First-principles data

MnCO3 (P2/c) by r2SCAN+U -> unit cell volume (Z = 2) 107.2 Å³
Sn3N4 (I-43d) by PET-MAD-S 1.6 (machine-learned potential) -> unit cell volume 419.6 Å³, number of formula units Z 4
γ-TaON by r²SCAN -> unit cell volume (Z = 8) 323.0 Å³, volume per atom 13.46 Å³
RbNiPdF6 (C2) by r2SCAN+U -> unit cell volume 306.2 Å³, number of formula units Z 2
Ga4BAs2Sb3 (R3m) by GGA-PBE -> unit cell volume (hexagonal axes, Z = 3) 754.3 Å³, volume per atom 25.14 Å³
ThGa2 (P6/mmm) by GGA-PBEsol -> unit cell volume (3 atoms) 64.65 Å³, volume per atom 21.55 Å³
HfW2Si2C5 (R3m) by r²SCAN -> unit cell volume (hexagonal axes) 373.2 Å³, number of atoms in the cell 30, volume per atom 12.44 Å³
SrAu (R-3m) by PET-MAD-S 1.6 (machine-learned potential) -> unit cell volume (hexagonal axes, Z = 6) 439.5 Å³
In4As3P (Pmm2) by r2SCAN+rVV10 -> unit cell volume 219.4 Å³, number of atoms in the cell 8
KSnH (Ama2) by GGA-PBEsol -> unit cell volume 319.8 Å³, number of formula units Z 4
Sb2RuFeO6 (C2/m) by GGA-PBEsol -> unit cell volume (20 atoms) 243.0 Å³
MgZnO2 (P4/mmm) by PBE+D3(BJ) -> unit cell volume 38.74 Å³, number of atoms in the cell 4
C7H10O5 (P1) by r2SCAN+D3(BJ) (remark: doubtful) -> unit cell volume (Z = 1) 184.6 Å³
BaBiSe2F (P4/nmm) by r2SCAN+rVV10 -> unit cell volume (10 atoms) 267.8 Å³
Fe4CoAs4 (I4/m) by GGA-PBEsol -> unit cell volume (Z = 2) 236.8 Å³
PtCd2 (Fm-3m) by HISS -> unit cell volume (12 atoms) 261.2 Å³
TaFeP (Pnma) by PET-OMat-S (machine-learned potential) -> unit cell volume 152.1 Å³, number of formula units Z 4, volume per atom 12.67 Å³
La2Al2TeSe5 (Amm2) by r2SCAN+D4 -> unit cell volume 482.4 Å³, number of formula units Z 2
NbV2Cr (C2/m) by r²SCAN -> unit cell volume 112.2 Å³, number of atoms in the cell 8
MgLaPd2Al (I-4m2) by HSEsol -> unit cell volume (10 atoms) 201.1 Å³, volume per atom 20.11 Å³
Li6RuH8 (Fm-3m) by r²SCAN -> unit cell volume (Z = 4) 502.8 Å³
Mg2LaTaO6 (R-3) by AM05 -> unit cell volume (hexagonal axes, 30 atoms) 384.3 Å³
MgMn4S6 (R-3) by PET-OMat-S (machine-learned potential) -> unit cell volume (hexagonal axes) 585.8 Å³, number of formula units Z 3
LiMnGeO4 (P21/m) by PBE+U -> unit cell volume 150.6 Å³, number of atoms in the cell 14